Simulation summary

formula & symmetry & theory & result \\
\hline
monoclinic Sr$_6$Ag$_2$S & P2$_1$/c & r²SCAN & cell volume V 701.6 Å³; number of atoms in the cell 18 \\
monoclinic CoBTe$_3$ & C2/m & r²SCAN+rVV10 & cell volume V 3520 Å³; number of formula units Z 32 \\
rhombohedral germanium monotelluride & - & HSEsol & cell volume V (hexagonal axes) 159.1 Å³; number of formula units Z 3 \\
monoclinic Ca$_4$Ti$_2$Ta$_3$N$_9$ & P2/m & GGA-PBEsol & cell volume V 411.1 Å³; number of formula units Z 2 \\
trigonal CsRb$_2$Cl$_3$ & P$\bar{3}$m1 & DFT-LDA & cell volume V 205.5 Å³; number of atoms in the cell 6 \\
cubic copper & Fm$\bar{3}$m & GGA-PBEsol & cell volume V 45.03 Å³; number of atoms in the cell 4; volume per atom 11.26 Å³ \\
SrRu2Al9 & P6/mmm & r²SCAN & cell volume V (Z = 1) 226.8 Å³; volume per atom 18.90 Å³ \\
orthorhombic silicon dioxide & Ibam & PET-OMAD-S (machine-learned potential) & cell volume V (36 atoms) 479.5 Å³ \\